Simulation summary

PET-OMat-S (machine-learned potential) gives InAlP2 [F-43m] a cell volume of 1504 Å³ and a number of formula units Z of 16. DFT (PBEsol) predicts that SrTiSb [I4/mmm, No. 139] has a cell volume (Z = 4) of 320.9 Å³. OFR2 predicts that SrNiAuAg [R3m, No. 160] has a cell volume (hexagonal axes) of 265.4 Å³ and a number of atoms in the cell of 12. DFT (r2SCAN) predicts that Sr2Ge2Si [Pmmn, No. 59] has a volume of the unit cell (20 atoms) of 558.8 Å³. DFT (PBEsol) gives LuScSi2O7 [C2] a conventional cell volume of 263.7 Å³ and a number of atoms in the cell of 22. r2SCAN+rVV10 gives AgV4S8 [Pm, No. 6] a cell volume (13 atoms) of 230.9 Å³. DFT (r2SCAN) gives KAsSeTe [R3m, No. 160] a unit cell volume (hexagonal axes) of 350.6 Å³, a number of formula units Z of 3 and a volume per atom of 29.22 Å³. PET-MAD-S 1.6 (machine-learned potential) predicts that KAlTe2 [I4/mcm] has a unit cell volume of 519.6 Å³, a number of formula units Z of 4 and a volume per atom of 32.47 Å³.